Computed values

crystal  symmetry  system  functional  remark  result
CdCN2  R-3m, no. 166  point defect S_{N}  r²SCAN with HSE06 band edges  -  zero-phonon line energy E_ZPL for capture of a hole by the defect with charge -1 1.99 eV; Franck–Condon relaxation energy on hole trapping by the -1 charge state 1.40 eV; average phonon energy for hole capture in charge state -1 25 meV; lower bound on the Huang–Rhys factor S for hole capture in charge state -1 56.5; classical barrier for nonradiative hole capture in charge state -1 0.06 eV
YPS4  I41/acd, no. 142  point defect V_{S}, site 32g at 0.09 0.11 0.0  r²SCAN with HSE06 band edges  further charges may be stable  ZPL position for electron capture by a center of charge +1 2.13 eV; lattice relaxation energy for electron capture by the +1 charge state 0.97 eV; avg. phonon energy (e⁻ capture at q = +1) 39 meV; lower-bound Huang-Rhys factor for capture of an electron by the defect with charge +1 24.6; classical nonradiative multiphonon (NMP) barrier for electron capture in charge state +1 0.35 eV; emission peak energy for radiative electron capture in charge state +1 1.16 eV
ordered AgInTe1.5S0.5  C2, no. 5  point defect Sn_{In}  r²SCAN+rVV10 with HSE06 band edges  -  zero-phonon line energy E_ZPL for capture of a hole by the defect with charge 0 0.90 eV; Franck–Condon relaxation energy on hole trapping by the 0 charge state 0.28 eV; average phonon energy for hole capture in charge state 0 20 meV; lower bound on the Huang–Rhys factor S for hole capture in charge state 0 14.1; classical barrier for nonradiative hole capture in charge state 0 0.35 eV; peak photon energy emitted if hole capture by the 0 charge state is radiative 0.62 eV
YCuSe2  P2/m  interstitial H  r²SCAN with HSE06 band edges  further charges may be stable  ZPL position for electron capture by a center of charge 0 0.84 eV; lattice relaxation energy for electron capture by the 0 charge state 0.27 eV; avg. phonon energy (e⁻ capture at q = 0) 37 meV; lower-bound Huang-Rhys factor for capture of an electron by the defect with charge 0 7.2; classical nonradiative multiphonon (NMP) barrier for electron capture in charge state 0 0.30 eV; emission peak energy for radiative electron capture in charge state 0 0.57 eV
Sr2RhTaO6  I4/m, no. 87  point defect Rh_{Sr}  r²SCAN with HSE06 band edges  -  ZPL position for electron capture by a center of charge +1 1.97 eV; lattice relaxation energy for electron capture by the +1 charge state 1.00 eV; avg. phonon energy (e⁻ capture at q = +1) 60 meV; classical nonradiative multiphonon (NMP) barrier for electron capture in charge state +1 0.23 eV; emission peak energy for radiative electron capture in charge state +1 0.97 eV; full width at half maximum of the emission band at room temperature for electron capture at charge +1 0.64 eV
K2UO4  I4/mmm, no. 139  point defect Ba_{K}  r²SCAN with HSE06 band edges  further charges may be stable  zero-phonon line energy E_ZPL for capture of a hole by the defect with charge 0 2.84 eV; Franck–Condon relaxation energy on hole trapping by the 0 charge state 0.36 eV; peak photon energy emitted if hole capture by the 0 charge state is radiative 2.48 eV; 300 K emission peak width (FWHM) for capture of a VBM hole by the 0 charge state 0.32 eV
α-Al2O3  R-3c  interstitial P  r²SCAN with HSE06 band edges  -  zero-phonon line energy E_ZPL for capture of a hole by the defect with charge -1 4.55 eV; Franck–Condon relaxation energy on hole trapping by the -1 charge state 1.50 eV; average phonon energy for hole capture in charge state -1 74 meV; lower bound on the Huang–Rhys factor S for hole capture in charge state -1 20.2; classical barrier for nonradiative hole capture in charge state -1 1.55 eV; peak photon energy emitted if hole capture by the -1 charge state is radiative 3.05 eV
Sr2O(CN2)  R-3m, no. 166  point defect V_{N}  r²SCAN with HSE06 band edges  further charges may be stable  zero-phonon line energy E_ZPL for capture of a hole by the defect with charge 0 3.86 eV; Franck–Condon relaxation energy on hole trapping by the 0 charge state 1.18 eV; average phonon energy for hole capture in charge state 0 81 meV; classical barrier for nonradiative hole capture in charge state 0 1.54 eV; peak photon energy emitted if hole capture by the 0 charge state is radiative 2.69 eV; 300 K emission peak width (FWHM) for capture of a VBM hole by the 0 charge state 0.76 eV
normal spinel Mg2TiO4  Fd-3m  interstitial Ti  r²SCAN with HSE06 band edges  -  ZPL position for electron capture by a center of charge +3 3.24 eV; lattice relaxation energy for electron capture by the +3 charge state 1.17 eV; emission peak energy for radiative electron capture in charge state +3 2.07 eV; full width at half maximum of the emission band at room temperature for electron capture at charge +3 0.63 eV
ordered Cd0.75Zn0.25Se  P-43m, no. 215  point defect Se_{Cd}  r²SCAN+rVV10 with HSE06 band edges  further charges may be stable  ZPL position for electron capture by a center of charge +1 1.19 eV; lattice relaxation energy for electron capture by the +1 charge state 0.54 eV; avg. phonon energy (e⁻ capture at q = +1) 18 meV; classical nonradiative multiphonon (NMP) barrier for electron capture in charge state +1 0.19 eV; emission peak energy for radiative electron capture in charge state +1 0.65 eV; full width at half maximum of the emission band at room temperature for electron capture at charge +1 0.40 eV
Mg2Ga2SeS4  P-3m1, no. 164  point defect V_{Ga}  r²SCAN+rVV10 with HSE06 band edges  further charges may be stable  ZPL position for electron capture by a center of charge -2 0.42 eV; lattice relaxation energy for electron capture by the -2 charge state 0.51 eV; avg. phonon energy (e⁻ capture at q = -2) 29 meV; lower-bound Huang-Rhys factor for capture of an electron by the defect with charge -2 17.7; classical nonradiative multiphonon (NMP) barrier for electron capture in charge state -2 0.00 eV
RbBS3  P21/c  F on S's site, site 4e at 0.06 0.7 0.87  r²SCAN with HSE06 band edges  further charges may be stable  ZPL position for electron capture by a center of charge +1 2.09 eV; classical nonradiative multiphonon (NMP) barrier for electron capture in charge state +1 0.05 eV